{"compound": "orthorhombic TaCu₂", "space_group": "Cmcm", "method": "PET-OMat-S (machine-learned potential)", "minimum optical phonon frequency ω_min at the Γ point (imaginary modes negative) [cm⁻¹]": 88.94}
{"compound": "monoclinic MgSc₂Te₄", "space_group": "C2/m", "method": "DFT-HSE06", "calculated lowest direct bandgap [eV]": 1.35, "bandgap calculated with spin–orbit coupling (SOC) [eV]": 0.98, "crystal density [g cm⁻³]": 5.10, "E_hull (compound itself excluded from the hull) [meV atom⁻¹]": 1}
{"compound": "2H delafossite CuAlO₂", "system": "Cu antisite on the Al site", "method": "DD-RSH-CAM", "remark": "further charges may be stable", "charge-state transition level (0/1-) referenced to the VBM [eV]": 0.64, "charge-state transition level (0/1-) under the CBM [eV]": 3.70}
{"compound": "tetragonal Zr₄CdGa", "space_group": "I422", "system": "+2% uniaxial strain along [110], other dimensions held", "method": "DFT-r2SCAN", "minimum optical phonon frequency ω_min at the Γ point (imaginary modes negative) [cm⁻¹]": 89.21}
{"compound": "tetragonal Ag₄TiTe₄", "space_group": "I4̄2m", "method": "r2SCAN+rVV10 and r2SCAN", "remark": "signs depend on the cell's orientation", "piezoelectric constant d14 [pC/N]": -19.7, "piezoelectric constant d36 [pC/N]": -5.0}
{"compound": "orthorhombic CsTbSiS₄", "space_group": "P2₁2₁2₁", "system": "at 300 K", "method": "r2SCAN+rVV10", "lattice contribution to the thermal conductivity [W/mK]": 1.1, "isotopically pure lattice thermal conductivity [W/mK]": 1.1, "phonon thermal conductivity κph in grains of size 100 nm [W/mK]": 0.87, "phonon thermal diffusivity Dph [mm²/s]": 0.77, "heat capacity at constant volume (Cv) [MJ/(m³ K)]": 1.39, "mode-heat-capacity-weighted average anharmonic linewidth as a percentage of frequency": 2.0}
{"compound": "trigonal Ba₃Se₂Te", "space_group": "P3̄m1", "method": "GLLB-SC", "CBM effective mass [m₀]": 0.42}
{"compound": "hexagonal La(CO₃)F(101̄0) slab", "space_group": "P6̄2m", "system": "outermost layer O, subsurface C", "method": "DFT-r2SCAN", "surface energy σ [J/m^2]": 0.61}
{"compound": "cubic ordered GaSb₀.₁₂₅As₀.₈₇₅", "space_group": "F4̄3m", "system": "vacant Ga site, site 16e at 0.13 0.13 0.13, in the growth that favours it most", "method": "r2SCAN with HSE06 band edges", "E_form at the VBM (q = +1) [eV]": 2.03, "E_form at the VBM (q = -2) [eV]": 3.30, "E_form at the VBM (q = -3) [eV]": 4.23}
{"compound": "trigonal C₆H₁₅BrN₃NaO₃", "space_group": "P31c", "method": "r2SCAN+rVV10", "remark": "without LO-TO splitting", "ω_max(Γ) [cm⁻¹]": 3523}
{"compound": "SnPbGe3Si3", "space_group": "Pm", "system": "+2% biaxial strain in the (001) plane", "method": "DFT-HSE06", "average DOS within approximately ±0.2 eV of the Fermi level [states/eV per atom]": 0.022, "strain energy Es [meV atom⁻¹]": 9.120, "average in-plane stress (tensile positive) [GPa]": 2.845}
{"compound": "tetragonal Ta₆W₄CuRh", "space_group": "I4/mmm", "method": "DFT-PBEsol", "ΔHf [eV/atom]": -0.10}